Calculated properties

Crystal	Space group	System	Method	Minimum over k of Ec(k) − Ev(k) in r2SCAN-based G0W0 [eV]	Energy of the minimum direct gap above Eg in r²SCAN-based G₀W₀ [eV]
Rb2PbO2	P-1	start: r²SCAN	G₀W₀@r²SCAN	3.50	0.00
Cs2XeF6	Cmce	-	G₀W₀@r²SCAN	5.27	0.00